Computed values

Al17O21N3 in P1, substitutional iron on the aluminum site (Fe_Al), 1a position (0.0, 1.0, 0.51), optimal growth conditions for forming this defect / r2SCAN with HSE06 band edges / defect formation energy with E_F halfway between the VBM and CBM: 2.20 eV
SrMg2N2 in P-3m1, nitrogen-site vacancy (V_N), defect formation energy minimized over growth conditions / r2SCAN with HSE06 band edges (remark: further charges may be stable) / defect formation energy at the valence band maximum (q = +3): -1.61 eV / defect formation energy at the valence band maximum (q = +2): -1.34 eV / defect formation energy at the valence band maximum (q = +1): -0.23 eV / defect formation energy at the valence band maximum (q = 0): 2.66 eV
TiS in P-6m2, (20-21) facet / r2SCAN meta-GGA / surface formation energy: 1.71 J/m^2
Rb2KAt3 in P-3m1 / HSE06 hybrid DFT / computed energy band gap: 3.94 eV
MnCoAs2 in Pmc21 / r2SCAN meta-GGA / EFG tensor eigenvalue V_zz for Mn: -3.28 ×10²¹ V/m² / Mn quadrupolar asymmetry parameter η_Q: 0.29 / absolute value of the nuclear quadrupole coupling constant of manganese: 26.2 MHz / highest nuclear quadrupole resonance frequency of manganese: 7.72 MHz / EFG tensor eigenvalue V_zz for Co: 1.77 ×10²¹ V/m² / Co quadrupolar asymmetry parameter η_Q: 0.99
NH4AsO2 in P21/c / r2SCAN+rVV10 and r2SCAN / strongest IR peak position: 2859 1/cm / highest infrared intensity among the vibrational modes: 2433 km/mol / sum of infrared (IR) band intensities: 9778 km/mol / highest polar LO phonon frequency: 3230 1/cm
K3Na(NO3)2 in P-3m1 / r2SCAN meta-GGA / electron band mass: 9.40 m_0
Ac3PtO6 in P2/m / r2SCAN meta-GGA / electron effective mass at 5° from the c axis: 3.9 m_0 / m_e*[010]: 6.7 m_0 / CB effective mass m_e* at 5° from the a* direction: 16 m_0
Cd5(BO3)3F in Cm / r2SCAN meta-GGA / elastic modulus c11: 177 GPa / elastic modulus c12: 79.9 GPa / elastic modulus c13: 103 GPa / elastic modulus c22: 148 GPa / elastic modulus c23: 84.7 GPa / elastic modulus c33: 162 GPa
orthorhombic La2CuO4, substitutional potassium on the lanthanum site (K_La), sublattice concentration 1/8 / r2SCAN+SOC (remark: doubtful: it includes the strain energy of another functional's geometry) / substitution energy E_sub: 5.51 eV
LaCo4Ga6 in P-6m2 / r2SCAN meta-GGA / shortest Co–Co bond length: 2.37 Å / shortest Co–Ga distance: 2.37 Å / shortest La–Ga distance: 3.15 Å
Ca3RhGa3Ge2 in P-62m / r2SCAN meta-GGA / EFG tensor eigenvalue V_zz for Ca: -0.80 ×10²¹ V/m² / Ca quadrupolar asymmetry parameter η_Q: 0.56 / absolute value of the nuclear quadrupole coupling constant of calcium: 0.791 MHz / highest nuclear quadrupole resonance frequency of calcium: 0.164 MHz / EFG tensor eigenvalue V_zz for Rh: -3.54 ×10²¹ V/m² / Rh quadrupolar asymmetry parameter η_Q: 0.00
Pr5Ni19 in R-3m / r2SCAN meta-GGA / Pr 5d orbital occupancy per atom: 2.6 / DOS-weighted average of E − E_F over occupied Pr 5d states: -2.76 eV / Ni 3d orbital occupancy per atom: 8.8 / DOS-weighted average of E − E_F over occupied Ni 3d states: -1.89 eV
PtInSi2 in P21/m / r2SCAN meta-GGA / cell volume per atom: 18.9 A^3/atom
TmCuS2 in Pnma / HSE06 hybrid DFT / electronic part of the relative permittivity (ε_el): 6.32 / optical refractive index: 2.51 / double refraction: 0.127 / below-bandgap Fresnel reflectance: 0.186 / electronic contribution to the polarizability: 12.2 Å³ per formula unit
B19 WIr, (100) facet / r2SCAN meta-GGA / workfunction: 4.99 eV
La3Ni7Al2 in R-3m / r2SCAN meta-GGA / interband imaginary permittivity ε″ at 3 eV: 15 / interband imaginary permittivity ε″ at 5 eV: 7.7
CsRbC2 in Pnma / r2SCAN meta-GGA / G: 6.7 GPa / modulus of elasticity in tension: 17.8 GPa / Poisson's ratio: 0.33 / theoretical density: 3.42 g/cm³ / hydrostatic bulk modulus: 17.5 GPa / universal anisotropy factor A_U: 0.14
GeAsSe in C2/m / r2SCAN+rVV10 / Ge rms displacement from equilibrium along a, ⟨u_a²⟩^(1/2), at 298 K: 0.120 Å / u_rms(Ge) along b at 298 K: 0.105 Å / u_rms,∥c(Ge, 298 K): 0.095 Å / As rms displacement from equilibrium along a, ⟨u_a²⟩^(1/2), at 298 K: 0.117 Å / u_rms(As) along b at 298 K: 0.107 Å / u_rms,∥c(As, 298 K): 0.100 Å
N2H4·H2O in P3121 / r2SCAN+rVV10 shifted to the HSE06 gap / RI (long-wavelength limit): 1.48 / electronic part of the relative permittivity (ε_el): 2.20 / n at 589 nm: 1.49 / birefringence Δn at long wavelengths: 0.019 / birefringence at 589 nm: 0.019 / reciprocal dispersive power: 72
largely disordered zinc gate on amorphous hafnium oxide, with 4.5 interfacial O atoms per nm² / r2SCAN with HSE06 band edges (remark: a learned potential made the glass; doubtful) / p-type Schottky barrier: 3.571 eV
MoCo in R-3m / r2SCAN meta-GGA (remark: not the ground state) / cell volume per atom: 13.6 A^3/atom
α-Cs2MoO4 / r2SCAN meta-GGA / valence-band separation E_v1 − E_v2: 0.00 eV
orthorhombic Sr2Si in Pnma, La on Sr's site, site 4c at 0.15 0.25 0.58, in the growth that favours it most / r2SCAN with HSE06 band edges (remark: further charges may be stable) / defect formation energy with E_F halfway between the VBM and CBM: -0.21 eV